We ran RPA+ on HSE06's orbitals on a neutral fluorine vacancy defect in rhombohedral yttrium oxyfluoride (q=0, unpaired electrons: 1) (remark: not checked against measurements) and found that its defect formation energy (DFE) w.r.t. one half of a free F<sub>2</sub> molecule is 6.89 eV.
When a neutral iodine vacancy defect in CsCl-type cesium iodide (q=0, unpaired electrons: 1) is calculated with RPA+ on r2SCAN's orbitals (remark: this method missed its lab check), the defect formation energy (DFE) w.r.t. one half of a free I2 molecule is 4.26 eV.
When Lu on Hf's site in amorphous HfSiO4 (mean over sites, Fermi level at the valence band's top, against hcp Lu and hcp Hf) is calculated with r2SCAN meta-GGA (remark: the same calculation in HSE06 failed its lab check; a learned potential made the glass), the formation energy in charge state 0 is 2.26 eV and the formation energy in charge state -1 is 2.75 eV.
We ran r2SCAN meta-GGA on a gadolinium-for-aluminum substitution in amorphous Al<sub>50</sub>N<sub>50</sub> (mean over sites, Fermi level at the valence band's top, against hcp Gd and fcc Al) (remark: the same calculation in HSE06 failed its lab check in oxides; a learned potential made the glass) and found that its formation energy in charge state +1 is 0.98 eV, its formation energy in charge state 0 is 1.03 eV and its formation energy in charge state -1 is 3.72 eV.
When interstitial Cl in amorphous Al3O3N (mean over sites, Fermi level at the valence band's top, against Cl2 molecules) is calculated with HSE06 hybrid DFT (remark: this method failed its lab check in oxides; a learned potential made the glass), the formation energy in charge state 0 is 1.76 eV and the formation energy in charge state -1 is 3.01 eV.
We ran r2SCAN meta-GGA on a magnesium interstitial defect in amorphous Ga<sub>40</sub>O<sub>60</sub> (mean over sites, Fermi level at the valence band's top, against hcp Mg) (remark: the same calculation in HSE06 failed its lab check; a learned potential made the glass) and found that its formation energy in charge state +2 is -6.42 eV and its formation energy in charge state 0 is -0.82 eV.
We ran r2SCAN meta-GGA on a hafnium-for-lanthanum substitution in amorphous La<sub>18.18</sub>Si<sub>18.18</sub>O<sub>63.64</sub> (mean over sites, Fermi level at the valence band's top, against hcp Hf and double hcp La) (remark: the same calculation in HSE06 failed its lab check; a learned potential made the glass) and found that its formation energy in charge state +1 is -1.57 eV, its formation energy in charge state 0 is 2.42 eV and its formation energy in charge state -1 is 5.97 eV.
We ran r2SCAN meta-GGA on W on Zr's site in amorphous ZrSiO4 (mean over sites, Fermi level at the valence band's top, against bcc W and ω-Zr) (remark: the same calculation in HSE06 failed its lab check; a learned potential made the glass) and found that its formation energy in charge state +2 is 1.14 eV, its formation energy in charge state +1 is 3.22 eV, its formation energy in charge state 0 is 6.22 eV and its formation energy in charge state -1 is 9.99 eV.
When a Zr atom occupying an In site in a-InGaZnO4 (mean over sites, Fermi level at the valence band's top, against ω-Zr and tetragonal In) is calculated with r2SCAN meta-GGA (remark: the same calculation in HSE06 failed its lab check; a learned potential made the glass), the formation energy in charge state +1 is -6.70 eV.
When a tin-for-titanium substitution in amorphous Ti<sub>33.33</sub>O<sub>66.67</sub> (mean over sites, Fermi level at the valence band's top, against grey Sn and ω-Ti) is calculated with r2SCAN meta-GGA (remark: the same calculation in HSE06 failed its lab check; a learned potential made the glass), the formation energy in charge state +1 is 4.66 eV, the formation energy in charge state 0 is 4.98 eV, the formation energy in charge state -1 is 7.91 eV and the formation energy in charge state -2 is 11.03 eV.
When a cobalt-for-aluminum substitution in amorphous La<sub>20</sub>Al<sub>20</sub>O<sub>60</sub> (mean over sites, Fermi level at the valence band's top, against fcc Co and fcc Al) is calculated with r2SCAN meta-GGA (remark: the same calculation in HSE06 failed its lab check; a learned potential made the glass), the formation energy in charge state +1 is 4.85 eV, the formation energy in charge state 0 is 5.54 eV, the formation energy in charge state -1 is 7.34 eV and the formation energy in charge state -2 is 10.91 eV.
We ran r2SCAN meta-GGA on a bismuth-for-silicon substitution in amorphous Si<sub>40</sub>N<sub>40</sub>O<sub>20</sub> (mean over sites, Fermi level at the valence band's top, against rhombohedral Bi and Si) (remark: the same calculation in HSE06 failed its lab check in oxides; a learned potential made the glass) and found that its formation energy in charge state +1 is 5.92 eV, its formation energy in charge state 0 is 6.45 eV, its formation energy in charge state -1 is 6.98 eV and its formation energy in charge state -2 is 10.35 eV.
When a silicon-for-oxygen substitution in amorphous Al<sub>25</sub>Hf<sub>12.5</sub>O<sub>62.5</sub> (mean over sites, Fermi level at the valence band's top, against Si and O2 molecules) is calculated with r2SCAN meta-GGA (remark: the same calculation in HSE06 failed its lab check; a learned potential made the glass), the formation energy in charge state +2 is 2.69 eV, the formation energy in charge state +1 is 5.99 eV, the formation energy in charge state 0 is 8.92 eV, the formation energy in charge state -1 is 12.60 eV and the formation energy in charge state -2 is 16.13 eV.
When a rhenium-for-tantalum substitution in amorphous Ta<sub>28.57</sub>O<sub>71.43</sub> (mean over sites, Fermi level at the valence band's top, against hcp Re and bcc Ta) is calculated with r2SCAN meta-GGA (remark: the same calculation in HSE06 failed its lab check; a learned potential made the glass), the formation energy in charge state +2 is 1.64 eV, the formation energy in charge state +1 is 3.49 eV, the formation energy in charge state 0 is 5.78 eV, the formation energy in charge state -1 is 8.73 eV and the formation energy in charge state -2 is 12.26 eV.
When a boron interstitial defect in amorphous Si<sub>42.86</sub>N<sub>57.14</sub> (mean over sites, Fermi level at the valence band's top, against α-rhombohedral B) is calculated with r2SCAN meta-GGA (remark: the same calculation in HSE06 failed its lab check in oxides; a learned potential made the glass), the formation energy in charge state +3 is -0.31 eV, the formation energy in charge state +2 is 0.16 eV and the formation energy in charge state +1 is 0.08 eV.
When interstitial O in amorphous SiO2 (mean over sites, Fermi level at the valence band's top, against O2 molecules) is calculated with HSE06 hybrid DFT (remark: this method failed its lab check; a learned potential made the glass; HSE06 spreads holes too much in silica), the formation energy in charge state +1 is 0.17 eV, the formation energy in charge state 0 is 1.21 eV, the formation energy in charge state -1 is 5.39 eV and the formation energy in charge state -2 is 9.94 eV.